* BaMo(AsO4)2 (P-3): r2SCAN+U largest spin magnetic moment in an atom-centered sphere 1.15 Bohr magnetons
* Ni5PtSe8 (F-43m): r2SCAN meta-GGA ωp 3.24 eV, Fermi velocity vF (rms) 3.97 ×10⁵ m/s, ρλ 20.7 ×10⁻¹⁶ Ω m², current spin polarisation P 23 %
* MgFeV(P2O7)2 (P1): HSE06 hybrid DFT theoretical Eg^dir 2.45 eV
* Co2TiAl (P4/mmm): r2SCAN meta-GGA mass density 6.514 g cm⁻³, average distance from each atom to its closest neighbor 2.517 Å, lattice constant a 4.102 Å, unit-cell parameter c 2.920 Å, avg. NN distance at the Ti site (8 neighbors) 2.517 Å
* C2H6Hg2O6Se2 (C2/c), at 6 GPa: optB88-vdW theoretical energy band gap 2.08 eV
* FeCoPd2 (P4/mmm): r2SCAN meta-GGA logarithmic volume derivative of the magnetic moment 0.32, inverse volume compressibility 182 GPa
* cubic CsYbCl3, +2.4% uniaxial strain along [110]: r2SCAN meta-GGA (remark: doubtful) low-frequency dielectric constant 10.3
* Rb2NdYSe4 (P2/m): r2SCAN+rVV10 (remark: 4f levels left out) energy above the convex hull 4 meV per atom, mass density 4.79 g cm⁻³
* rock-salt SrO, positive charge carriers (holes): HSE06+SOC Seebeck coefficient α for a doping density of 1e+18/cm³ at 300 K 691 μV K⁻¹, Seebeck coefficient α for a doping density of 1e+19/cm³ at 300 K 494 μV K⁻¹, Seebeck coefficient α for a doping density of 1e+20/cm³ at 300 K 308 μV K⁻¹, Seebeck coefficient α for a doping density of 1e+21/cm³ at 300 K 167 μV K⁻¹
* LaRu2 on c-BN(110): r2SCAN meta-GGA interface energy 2.86 J/m²
* RaAt2 (Fm-3m): r2SCAN meta-GGA bulk modulus K 18 GPa
* SrBiFeO4 (P21/m): r2SCAN+U largest spin magnetic moment in an atom-centered sphere 3.69 Bohr magnetons